First-principles data

| Formula | Space group | Functional | Long-wavelength index of refraction | High-frequency dielectric constant | n at 589 nm | Δn(λ → ∞) | Birefringence (λ = 589 nm) | νd |
|---|---|---|---|---|---|---|---|---|
| Cs2NaTiOF5 | I4mm | r2SCAN shifted to the HSE06 gap | 1.60 | 2.55 | 1.61 | 0.112 | 0.122 | 56 |